Calculated properties

| Crystal | Symmetry | Method | Result |
|---|---|---|---|
| monoclinic CdBiO2Br | P21/m, No. 11 | vdW-DF3-opt2 | cell volume 201.7 Å³; number of formula units Z 2 |
| trigonal PtSnS2Se2 | P-3m1, No. 164 | rev-vdW-DF2 | unit cell volume 134.5 Å³; number of atoms in the cell 6 |
| monoclinic Bi2C3O9 | Cm, No. 8 | rev-vdW-DF2 | unit cell volume 324.8 Å³; number of atoms in the cell 28 |
| monoclinic Cu-Pt-Ag compound CuPtAg4 | C2/m, No. 12 | HISS | conventional cell volume (12 atoms) 195.7 Å³; volume per atom 16.31 Å³ |
| trigonal magnesium zinc telluride (MgZn5Te6) | P3m1, No. 156 | MACE-MPA-0 (machine-learned potential) | unit cell volume 367.9 Å³; number of atoms in the cell 12; volume per atom 30.65 Å³ |
| monoclinic calcium indium bismuth antimonide (Ca3In6BiSb2) | C2/m, No. 12 | hybrid DFT (HSE06) | cell volume V 664.0 Å³; number of formula units Z 2 |
| hexagonal MgHf4N2S | P-6m2, No. 187 | DFT (PBEsol) | unit cell volume (Z = 1) 123.2 Å³; volume per atom 15.39 Å³ |
| tetragonal cesium cobalt bromide (Cs3CoBr5) | I4/mcm, No. 140 | SevenNet-0 (machine-learned potential) | cell volume 1495 Å³; number of formula units Z 4; volume per atom 41.52 Å³ |